| compound | symmetry | functional | unit-cell volume [Å³] | number of formula units Z |
|---|---|---|---|---|
| Ge<sub>2</sub>SbBiTe<sub>5</sub> | #156 | rev-vdW-DF2 | 275.8 | 1 |